[r²SCAN] Sr3Cu11 (space group Immm): ρλ product along the least favorable axis = 27.9 ×10⁻¹⁶ Ω m²
[r²SCAN] Pd5AuBi4 (space group I4): ρλ product along the least favorable axis = 17.4 ×10⁻¹⁶ Ω m²
[r²SCAN] Sr2Au6ZnGe (space group C2/m): ρλ product along the least favorable axis = 33.7 ×10⁻¹⁶ Ω m²
[r²SCAN] MoCrNiIr (space group Pmmm): ρλ product along the least favorable axis = 11.0 ×10⁻¹⁶ Ω m², transport spin polarization Pt = -17 %
[r²SCAN] Ca2Au9Ga3 (space group C222): ρλ product along the least favorable axis = 22.2 ×10⁻¹⁶ Ω m²
[r²SCAN] Ba4PdGa (space group C2/c): ρλ product along the least favorable axis = 84.5 ×10⁻¹⁶ Ω m², transport spin polarization Pt = 3 %
[r²SCAN] Sr3Ga8 (space group Immm): ρλ product along the least favorable axis = 77.4 ×10⁻¹⁶ Ω m²
[r²SCAN] IrPt2Ag (space group R-3m): ρλ product along the least favorable axis = 21.0 ×10⁻¹⁶ Ω m²
[r²SCAN] Ni3Rh3Ga (space group R-3): ρλ product along the least favorable axis = 16.1 ×10⁻¹⁶ Ω m², transport spin polarization Pt = 40 %
[r²SCAN] BaCaPtSi3 (space group Fmmm): ρλ product along the least favorable axis = 68.5 ×10⁻¹⁶ Ω m²
[r²SCAN] MgIn2Ga6 (space group P6/mmm): ρλ product along the least favorable axis = 8.79 ×10⁻¹⁶ Ω m²
[r²SCAN] HfNi2Ir (space group P4/mmm): ρλ product along the least favorable axis = 16.7 ×10⁻¹⁶ Ω m², transport spin polarization Pt = -6 %
[r²SCAN] LaSc2Ga4 (space group Immm): ρλ product along the least favorable axis = 37.6 ×10⁻¹⁶ Ω m²
[r²SCAN] K3Hg4 (space group Immm): ρλ product along the least favorable axis = 38.0 ×10⁻¹⁶ Ω m²
[r²SCAN] Sc4IrCu2Ga (space group R-3m): ρλ product along the least favorable axis = 15.8 ×10⁻¹⁶ Ω m²
[r²SCAN] Y5Ru2Sb (space group I4/mcm): ρλ product along the least favorable axis = 29.3 ×10⁻¹⁶ Ω m²